At the optPBE-vdW level, NbSn2PtTe8 in P2/m shows a unit cell volume (12 atoms) of 373.4 Å³.

According to vdW-DF2, Hf4RuAg3 in P4/mmm has a unit cell volume of 163.7 Å³, a number of formula units Z of 1 and a volume per atom of 20.47 Å³.

According to hybrid DFT (HSE06), BiGeSbO6 in P-31c has a unit cell volume of 228.6 Å³, a number of atoms in the cell of 18 and a volume per atom of 12.70 Å³.

According to hybrid DFT (HSE06), Sc2Zr2Se5S in Pm has a unit cell volume of 237.4 Å³, a number of formula units Z of 1 and a volume per atom of 23.74 Å³.